| Compound | Space group | Method | Unit cell volume [Å³] | Number of formula units Z |
|---|---|---|---|---|
| Mo3Sb | Pm-3n | SG4 | 129.6 | 2 |
| B3 MgO | - | rigid-ion Morse (force field) | 97.00 | 4 |